Formula, Symmetry, Case, Functional, Remark, Result
barium palladium germanide BaPd5Ge2, Immm, -, r²SCAN, -, n(Ba 5p) per atom summed over filled states 5.9; Ba 5p-band center vs. EF (occupied states) -13.49 eV; n(Pd 4d) per atom summed over filled states 9.4; Pd 4d-band center vs. EF (occupied states) -3.16 eV; n(Ge 4s) per atom summed over filled states 1.5; Ge 4s-band center vs. EF (occupied states) -9.13 eV
La3Cu2Al2, Immm, -, r²SCAN, -, stiffness matrix element C44 26.0 GPa; stiffness matrix element C55 0.3 GPa; stiffness matrix element C66 30.7 GPa
Pd3PtZn4 intermetallic, Pmmm, -, r²SCAN, -, bare conduction-electron plasma energy Ep 6.82 eV; lowest of the three principal unscreened plasma energies 5.99 eV; lowest plasmon frequency 18.15 eV; negative of the ratio of the real to the imaginary part of the permittivity at 633 nm 0.62; solar absorptance of an opaque sample 31 %; daylight transmittance of a 10 nm film 38 %
Na2ZnGe2Se6, I4/mcm, -, r²SCAN-L, -, formation energy -0.70 eV atom⁻¹
europium rhodium silicide EuRhSi, P4/nmm, -, HSE06, doubtful: it relaxed to a cell whose proportions differ from the given one's by over 8%, polycrystalline transverse sound velocity 2.273 km s⁻¹; θD from elastic constants 263.0 K
Fr2Na3H5, C2/m, -, r²SCAN + spin-orbit coupling, -, r2SCAN-calculated gap including spin-orbit effects 3.48 eV
V4CoPt5 intermetallic, Pmmm, -, r²SCAN, -, atomic volume 14.1 A^3/atom
BaGe2O5, Cmce, -, r²SCAN, without LO-TO splitting, highest optical phonon frequency at Γ 890 1/cm
tungsten selenide WSe, P6_3/m, (12-30) surface, r²SCAN, -, surface energy γ 0.05 J/m2
chromium iron phosphide CrFe2P3, P2_1/c, "double counting: fixed, bands: pbesol, kelvin: 600", PBEsol+DMFT at 600 K with a fixed double counting, -, "DMFT magnetic-ion character of the band-edge states (lesser of the two edge values, 0 if there is no gap or a broad band defines it) 0.00 %"
barium calcium magnesium chloride BaCaMgCl6, P-31c, -, r²SCAN + spin-orbit coupling, -, SOC-induced valence-band spin splitting 0.00 meV; α (VB spin splitting) 0.00 eV Å; conduction-band spin splitting Δc 0.00 meV; spin-splitting parameter α of the conduction band 0.00 eV Å
tantalum rhodium aluminum carbide Ta3RhAl2C, Fd-3m, -, r²SCAN, -, Ta 5d projected DOS at the Fermi level (states/eV per Ta atom) 0.46; Rh 4d projected DOS at the Fermi level (states/eV per Rh atom) 0.43; Al 3p projected DOS at the Fermi level (states/eV per Al atom) 0.085; C 2p projected DOS at the Fermi level (states/eV per C atom) 0.086
mercury titanium iodide HgTiI3, P-6c2, -, r²SCAN+U+rVV10, -, in-plane electron effective mass m*ab 5.8 mₑ; c-axis electron effective mass 2.0 mₑ
strontium magnesium iridium oxide Sr3MgIrO6, R-3c, -, r²SCAN, -, "root-mean-square displacement of strontium along the c axis at 298 K 0.076 Å; root mean square atomic displacement (Sr, ⊥ c, 298 K) 0.075 Å; root-mean-square displacement of magnesium along the c axis at 298 K 0.070 Å; root mean square atomic displacement (Mg, ⊥ c, 298 K) 0.084 Å; root-mean-square displacement of iridium along the c axis at 298 K 0.052 Å; root mean square atomic displacement (Ir, ⊥ c, 298 K) 0.056 Å"
Al2SnO4F2, Pnma, 300 K, r²SCAN, -, frequency at which the normalised accumulated lattice thermal conductivity reaches 50% 70 1/cm; frequency at which the normalised accumulated lattice thermal conductivity reaches 90% 260 1/cm
YNiSi, Pnma, -, r²SCAN, -, interband part of Im ε(ω) at a photon energy of 3 eV 12; interband part of Im ε(ω) at a photon energy of 5 eV 8.6
IrPt2Zn4 intermetallic, Cmmm, iridium-193 Mössbauer spectra, r²SCAN, -, chemical isomer shift of Ir relative to iridium metal -0.80 mm/s
PbCoSiO4, P6_3, temperature: 300, "Boltzmann equation in PET-OMat, on a structure that the potential relaxed and DFT didn't", -, "MLIP-BTE fraction of phonon thermal conductivity arising from intermode tunneling at 300 K 69.32 %; MLIP-BTE ratio of four-phonon to total scattering for heat-conducting modes at T = 300 K 29.7 %; MLIP-BTE mean free path Λ50 at 50% thermal conductivity accumulation at 300 K 3.1 nm; κ_lat (a axis, 300 K, MLIP-BTE) 0.54 W/(m·K); lattice thermal conductivity along the b axis at 300 K from the Boltzmann transport equation with a machine-learning potential 0.54 W/(m·K); κph ∥ c (300 K, BTE, ML potential) 0.68 W/(m·K)"
yttrium zinc nitride Y3ZnN, Pnma, -, r²SCAN, -, n(Y 4d) per atom summed over filled states 2.0; Y 4d-band center vs. EF (occupied states) -1.95 eV; n(Zn 3d) per atom summed over filled states 9.9; Zn 3d-band center vs. EF (occupied states) -7.01 eV; n(N 2p) per atom summed over filled states 4.2; N 2p-band center vs. EF (occupied states) -3.75 eV
KPrSiSe4, P2_1, -, r²SCAN+rVV10, -, "root-mean-square displacement of silicon atoms along a at 298 K 0.104 Å; Si rms displacement from equilibrium along b, ⟨u_b²⟩^(1/2), at 298 K 0.109 Å; root-mean-square displacement of silicon along the c axis at 298 K 0.115 Å; root-mean-square displacement of selenium atoms along a at 298 K 0.120 Å; Se rms displacement from equilibrium along b, ⟨u_b²⟩^(1/2), at 298 K 0.133 Å; root-mean-square displacement of selenium along the c axis at 298 K 0.121 Å"
YPt6Ga intermetallic, P4/mmm, -, r²SCAN, -, interband part of Im ε(ω) at a photon energy of 0.5 eV 24; interband part of Im ε(ω) at a photon energy of 0.75 eV 30; interband part of Im ε(ω) at a photon energy of 1 eV 32; interband part of Im ε(ω) at a photon energy of 1.25 eV 32; interband part of Im ε(ω) at a photon energy of 1.5 eV 27; interband part of Im ε(ω) at a photon energy of 2 eV 27
yttrium iridium telluride Y6IrTe5, C2/m, -, r²SCAN+rVV10, -, atomic volume 29.2 A^3/atom
magnesium molybdenum oxide Mg3MoO6, R-3, -, HSE06, -, computed lowest direct bandgap 4.06 eV; mass density 4.08 g/cc; formation energy with respect to competing phases 77 meV/atom
lutetium nickel titanium oxide Lu16NiTi15O56, R-3m, -, r²SCAN, -, atomic volume 11.3 A^3/atom